Computed values

Task: estimate the MS2 result for BiVO2(SeO3)2 (P21/c).
Answer: conventional cell volume (Z = 8) 1332 Å³ and volume per atom 13.87 Å³